First-principles data

Formula  Space group  Case  Theory  Remark  Result
MoNi  Pmma  +6.75% [001]/[100] shear strain  DFT (PBEsol)  -  softest optical mode frequency at q = 0 (negative if unstable) 69.31 cm^-1
Hf2S7Sb2  Imm2  -  hybrid DFT (HSE06)  -  ε∞ 7.77; optical refractive index 2.79; birefringence 0.832; below-bandgap Fresnel reflectance 0.223; electronic dipole polarizability 46.3 Å³ per formula unit
Cl3LiZn  Cmc21  -  hybrid DFT (HSE06)  -  computed smallest valence-to-conduction band separation at the same k-point 5.88 eV; computed band gap in the presence of spin-orbit coupling 5.86 eV
CaMg30NiO32  P4/mmm  -  hybrid DFT (HSE06)  -  computed bandgap energy 5.3 eV
Sr2Mg5Zn12  R-3m  -  DFT (r2SCAN)  -  number of electrons outside the atoms per formula unit 0.05
Au2InMg  Pmmn  -  DFT (r2SCAN)  -  gold 5d density of states at the Fermi energy per eV per gold atom 0.066; indium 5s density of states at the Fermi energy per eV per indium atom 0.096; indium 5p density of states at the Fermi energy per eV per indium atom 0.44
FeRuV2  P4/mmm  -  DFT (r2SCAN)  -  principal component of the electric field gradient at the vanadium site 0.10 ×10²¹ V/m²; η of the EFG at V 0.00; modulus of the vanadium nuclear quadrupole coupling e²Qq/h 0.129 MHz; highest V NQR frequency 0.028 MHz; principal component of the electric field gradient at the iron site 1.46 ×10²¹ V/m²; η of the EFG at Fe 0.00
HgTeS (S content 62.9%)  F-43m  randomly mixed alloy  r2SCAN+rVV10  -  average Hg–Te nearest-neighbor distance 2.80 angstrom; average Hg–S nearest-neighbor distance 2.57 angstrom
HfLaOxNy glass (Hf:La = 56:44, O:N = 76:24)  -  -  r2SCAN+rVV10  a learned potential made the glass; this method failed its lab check; its conductivities tend to be low  κAF at 100 K 0.408 W/(m K); κAF at 150 K 0.542 W/(m K); κAF at 200 K 0.637 W/(m K); κAF at 250 K 0.703 W/(m K); κAF at 400 K 0.804 W/(m K); κAF at 500 K 0.834 W/(m K)
GeN6Sr7  Pbcn  lithium dopant on a strontium site, crystallographic site 8d, x/a = 0.04, y/b = 0.24, z/c = 0.52  r2SCAN with HSE06 band edges  further charges may be stable  charge-state transition level (0/1-) referenced to the VBM 0.48 eV; charge-state transition level (0/1-) under the CBM 1.68 eV
NpPu3Rb3S8  R-3m  -  r2SCAN+rVV10  -  Nv at 300 K 7.2e+19 cm⁻³; energy offset ΔE to the next same-spin valence band 0.00 eV; energy separation between the spin-up and spin-down valence-band maxima 1.85 eV
ordered In0.2Al0.8N  R-3m  -  PET-OMat-S+D3(BJ) (machine-learned potential)  -  softest optical mode frequency at q = 0 (negative if unstable) 118.6 cm^-1; mean κ_lat (T = 300 K) 16.80 W/(m K); κ_lat ⊥ c at 300 K 19.64 W/(m K); κL along the c axis at 300 K 11.11 W/(m K); isotropic average of the lattice thermal conductivity tensor at 300 K in the absence of isotopic disorder 16.81 W/(m K)